DFT results

compound; symmetry; case; functional; result
RaNb2F11; Ibam, orthorhombic; -; r2SCAN; "energy above hull 12 meV/atom; cohesive energy 5.22 eV/atom; states at Fermi level 0.09 per eV per atom; unenhanced Sommerfeld coefficient 3.1 mJ/(mol K²); density 4.19 g/cm³; formation energy with spin-orbit coupling -3.502 eV/atom"
Fe4STe3; P4mm, tetragonal; biaxial ε_∥ = +3%, (001) plane; PBEsol+DMFT; electronic heat capacity coefficient γ 60.752 mJ/(mol K²)